Simulation summary

1. Nb14S5 (space group Pnma, no. 62): r²SCAN interband ε2 (0.5 eV) 109, interband ε2 (0.75 eV) 76, interband ε2 (1 eV) 60, interband ε2 (1.25 eV) 45, interband ε2 (1.5 eV) 36, interband ε2 (2 eV) 27
2. PbCdI4 (space group C2/m, no. 12): r2SCAN+rVV10 mean Bader basin volume (Pb) 26.4 Å³, mean Bader basin volume (Cd) 19.1 Å³, mean Bader basin volume (I) 47.3 Å³
3. Eu2CuS3 (space group Pnma, no. 62), Mössbauer signal from 151Eu nuclei: r²SCAN mean isomer shift against EuF3 -7.7 mm/s
4. TiNb3O6 (space group R-3): r2SCAN+U highest polar longitudinal frequency 752 cm-1
5. CaSn3Te4 (space group I4/mmm, no. 139): HSE06 calculated band gap 0.40 eV
6. MnSbF2 (space group R-3m, no. 166): r2SCAN+U+rVV10 colour CIELAB (L*) 76, colour CIELAB (a*) -10, colour CIELAB (b*) -8, colour CIELAB (C*) 13
7. Cs2SnSb2 (space group Ibam, no. 72): r2SCAN+rVV10 energy of formation -0.52 eV per atom
8. CuAl(S0.893Se0.107)2 (space group I-42d, no. 122), configurationally random alloy: r²SCAN volume 18.7 Å³ per atom
9. Y2SiCl2 (space group P-3m1, no. 164): r2SCAN+rVV10 field gradient Vzz (Y) 2.11 ×10²¹ V/m², field gradient's asymmetry (Y) 0.00, field gradient Vzz (Si) -0.56 ×10²¹ V/m², field gradient's asymmetry (Si) 0.00, field gradient Vzz (Cl) -2.05 ×10²¹ V/m², field gradient's asymmetry (Cl) 0.00
10. argyrodite (Ag8GeS6), point defect H_{i}: HSE06 transition level above valence band (+1/0) 1.52 eV, transition level below conduction band (+1/0) 0.01 eV
11. Cd3SeS2 (space group Fdd2, no. 43), point defect S_{i}, in the growth that favours it most: r2SCAN+rVV10 with HSE06 band edges formation energy with Fermi level at valence band top (charge +1) 1.10 eV, formation energy with Fermi level at valence band top (charge 0) 1.52 eV
12. YAu6Al (space group C2/m, no. 12): r²SCAN states at Fermi level with spin-orbit coupling 0.29 per eV per atom